We ran the Bethe-Salpeter equation for an X-ray absorption spectrum (on r2SCAN's bands) on zircon LuVO<sub>4</sub> and found that its cross-section at the first peak of the O K edge by the Bethe-Salpeter equation is 2.00 Mb.